At the r²SCAN level, HoWO$_4$Br (P$\bar{1}$, No. 2) shows an elastic constant C$_{11}$ of 96.8 GPa, an elastic constant C$_{12}$ of 23.2 GPa, an elastic constant C$_{13}$ of 40.2 GPa, an elastic constant C$_{22}$ of 134 GPa, an elastic constant C$_{23}$ of 25.7 GPa and an elastic constant C$_{33}$ of 120 GPa.
According to LDA, ordered Ba$_{0.25}$Sr$_{0.75}$O (Pm$\bar{3}$m, No. 221) (at 4 GPa) has a calculated direct band gap of 2.206 eV.